Simulation summary

Formula & Symmetry & Theory & Average volume per atom [A^3/atom] \\
\hline
cesium manganese bromide Cs$_3$Mn$_2$Br$_8$ & R$\bar{3}$m, rhombohedral & r²SCAN+U+rVV10 & 37 \\
copper tin germanide Cu$_6$SnGe & P4/mmm, tetragonal & DFT-PBEsol & 13 \\